Computed values

When Co₂PdNi₄ [R3m] is calculated with PBEsol+DMFT, the electronic specific heat coefficient C_el/T is 118.16 mJ/(mol K²).
We ran PBEsol+DMFT on LuNi2Ge2 [I4/mmm] (on the lattice of UNi2Ge2) and found that its electronic specific heat coefficient C_el/T is 8.170 mJ/(mol K²).